Calculated properties

HSE12+SOC run on Zn2SbTi3O8 (R-3m), +2% biaxial strain in the (10-10) plane finished: N(E) within ~0.4 eV of EF = 0.169 states/eV per atom
AM05 run on ZrCuF₆ (P-3) finished: N(E) within ~0.4 eV of EF = 0.290 states/eV per atom, spin polarisation near the Fermi level = -90.15 %, maximum local spin moment = 0.720 μ_B
LDA run on IrZrAs (P31m), As-site Si (SiAs) (next to 3 Ir and 6 Zr), 1 in 9 (remark: doubtful: the average over energy may be far from the value at the Fermi level itself, and can even change the other way) finished: N(E) within ~0.4 eV of EF = 0.609 states/eV per atom
PBEsol run on CoPtO₂ delafossite, O-site F (FO), 1 in 14 finished: N(E) within ~0.4 eV of EF = 0.379 states/eV per atom